When Rh$_{2}$In$_{3}$ in P-3m1, No. 164 (-2.4% uniaxial deformation along [0001]) is calculated with PBEsol+DMFT, the electronic heat capacity coefficient γ is 7.965 mJ/(mol K²). We ran r²SCAN on Nb$_{4}$CuC$_{2}$S in P-6m2, No. 187 and found that its energy above hull is 94 meV/atom, its cohesive energy is 6.58 eV/atom, its states at Fermi level is 0.27 per eV per atom, its unenhanced Sommerfeld coefficient is 5.04 mJ/(mol K²) and its density is 7.40 g/cm³. When CeBiNpN2 in I4mm is calculated with r²SCAN, the energy above hull is 8 meV/atom, the cohesive energy is 5.45 eV/atom, the states at Fermi level is 0.39 per eV per atom, the unenhanced Sommerfeld coefficient is 4.60 mJ/(mol K²), the density is 9.62 g/cm³ and the formation energy with spin-orbit coupling is -1.445 eV/atom. We ran GGA-PBEsol on Zr$_{2}$HfGeO$_{8}$ in I-4, No. 82 and found that its mean linear thermal expansion coefficient at 300 K is 6.165 10⁻⁶/K, its mean Grüneisen parameter at 300 K is 1.409, its heat capacity at constant pressure at 300 K is 223.9 J/(mol K) and its entropy at 298.15 K is 209.6 J/(mol K). When AuSn$_{4}$ (Au → Fe substitution at 1 of 4 Au sites) is calculated with r²SCAN, the volume change on forming from the elements is -1.55 %, the heat of formation is -0.0337 eV/atom and the energy above competing phases is 0.0434 eV/atom. When amorphous Co76B24 is calculated with r²SCAN (remark: a learned potential made the glass), the vibrational entropy at 300 K is 2.93 k_B per atom and the zero-point energy is 50.7 meV/atom. When Ca6PbO8 in Fm-3m is calculated with harmonic phonons in HSE06 (as a correction to r2SCAN's), the vibrational entropy at 298 K by HSE06 is 315 J/(mol K), the harmonic heat capacity at 298 K by HSE06 is 312 J/(mol K), the ratio of the lowest phonon gap's upper edge to its lower (1 if there is no gap) by HSE06 is 1.01, the highest phonon at Γ without the LO shift by HSE06 is 520 cm⁻¹, the most imaginary phonon (negative, or 0 if there is none) by HSE06 is 0 cm⁻¹ and the lowest optical phonon at Γ (negative if imaginary) by HSE06 is 123 cm⁻¹. When Ba$_{3}$Mn$_{2}$MoO$_{9}$ in P-3m1, No. 164 is calculated with r2SCAN+U, the energy above hull is 9 meV/atom, the states at Fermi level is 0.03 per eV per atom, the unenhanced Sommerfeld coefficient is 1.1 mJ/(mol K²) and the density is 6.43 g/cm³. When CdBeTe2 in I-42d is calculated with r2SCAN+rVV10, the vibrational entropy (50 K) is 25.6 J/(mol K), the vibrational entropy (100 K) is 61.2 J/(mol K), the vibrational entropy (200 K) is 112.0 J/(mol K), the vibrational entropy (298 K) is 146.8 J/(mol K), the vibrational entropy (600 K) is 212.8 J/(mol K) and the vibrational entropy (1000 K) is 262.8 J/(mol K). When NbPt$_{9}$Sn$_{2}$ in P4/mmm, No. 123 is calculated with r²SCAN, the energy above hull is 20 meV/atom, the cohesive energy is 5.82 eV/atom, the states at Fermi level is 0.40 per eV per atom, the unenhanced Sommerfeld coefficient is 11.3 mJ/(mol K²), the density is 17.89 g/cm³ and the formation energy with spin-orbit coupling is -0.450 eV/atom. We ran r²SCAN on ZnSc$_{4}$N$_{3}$ in P6$_{3}$/mmc, No. 194 and found that its energy above hull is 68 meV/atom, its cohesive energy is 5.66 eV/atom, its states at Fermi level is 0.38 per eV per atom, its unenhanced Sommerfeld coefficient is 7.20 mJ/(mol K²) and its density is 4.39 g/cm³. When tau-Ni$_{20}$AlB$_{14}$ is calculated with r²SCAN, the energy above hull is 32 meV/atom, the cohesive energy is 5.52 eV/atom, the states at Fermi level is 0.62 per eV per atom, the unenhanced Sommerfeld coefficient is 51.1 mJ/(mol K²) and the density is 7.59 g/cm³. We ran PBEsol+DMFT on TiGe in P4/mmm, No. 123 and found that its electronic heat capacity coefficient γ is 3.044 mJ/(mol K²). We ran r²SCAN on Pr$_{7}$Co$_{6}$Al$_{7}$ in P4/mbm, No. 127 and found that its energy above hull is 84 meV/atom, its states at Fermi level is 0.45 per eV per atom, its unenhanced Sommerfeld coefficient is 21.2 mJ/(mol K²), its density is 6.20 g/cm³ and its net moment without 4f moments is 0.00 μB per formula unit. We ran r²SCAN on Cu$_{3}$Si (tricopper silicide) in I4/mmm, No. 139 and found that its vibrational entropy (50 K) is 8.4 J/(mol K), its vibrational entropy (100 K) is 35.2 J/(mol K), its vibrational entropy (200 K) is 85.6 J/(mol K), its vibrational entropy (298 K) is 121.2 J/(mol K), its vibrational entropy (600 K) is 188.0 J/(mol K) and its vibrational entropy (1000 K) is 238.4 J/(mol K). We ran PBEsol+DMFT on ScCoPdAl(110) in F-43m, No. 216 (t$_{film}$ = 8.7 Å) and found that its electronic heat capacity coefficient γ is 6.352 mJ/(mol K²). When BaSn$_{2}$Sb$_{2}$ in I4/mmm, No. 139 is calculated with r2SCAN+rVV10, the energy above hull is 91 meV/atom, the cohesive energy is 3.40 eV/atom, the states at Fermi level is 0.50 per eV per atom, the unenhanced Sommerfeld coefficient is 5.95 mJ/(mol K²), the density is 6.26 g/cm³ and the formation energy with spin-orbit coupling is -0.455 eV/atom. We ran r²SCAN on YMnSi$_{2}$ in Cmcm, No. 63 and found that its energy above hull is 0.0 meV/atom, its cohesive energy is 4.82 eV/atom, its states at Fermi level is 0.27 per eV per atom, its unenhanced Sommerfeld coefficient is 2.60 mJ/(mol K²) and its density is 4.94 g/cm³. When Sr$_{3}$Ca$_{6}$Mg in P2$_{1}$/m, No. 11 is calculated with r²SCAN, the energy above hull is 42 meV/atom, the cohesive energy is 1.94 eV/atom, the states at Fermi level is 1.21 per eV per atom, the unenhanced Sommerfeld coefficient is 28.6 mJ/(mol K²) and the density is 1.96 g/cm³. When α-Sr$_{2}$VO$_{4}$ in I4/mmm, No. 139 is calculated with PBEsol+DMFT, the electronic heat capacity coefficient γ is 33.215 mJ/(mol K²). We ran r²SCAN on Zr$_{2}$NbIn in P4/mmm, No. 123 and found that its energy above hull is 70 meV/atom, its cohesive energy is 5.24 eV/atom, its states at Fermi level is 0.75 per eV per atom, its unenhanced Sommerfeld coefficient is 7.12 mJ/(mol K²) and its density is 7.68 g/cm³. When amorphous Si$_{0.24}$B$_{0.2}$C$_{0.38}$N$_{0.18}$ (ρ = 3.048 g/cm³) is calculated with r2SCAN+rVV10 (remark: a learned potential made the glass), the vibrational entropy at 300 K is 0.937 k_B per atom and the zero-point energy is 127 meV/atom. We ran r²SCAN on Co$_{3}$Pt$_{5}$ in Cmmm, No. 65 and found that its energy above hull is 16 meV/atom, its cohesive energy is 5.46 eV/atom, its states at Fermi level is 0.62 per eV per atom, its unenhanced Sommerfeld coefficient is 11.76 mJ/(mol K²), its density is 17.07 g/cm³ and its formation energy with spin-orbit coupling is -0.108 eV/atom. When amorphous Ta$_{0.6}$Si$_{0.4}$ is calculated with r²SCAN (remark: a learned potential made the glass), the vibrational entropy at 300 K is 3.74 k_B per atom and the zero-point energy is 38.6 meV/atom.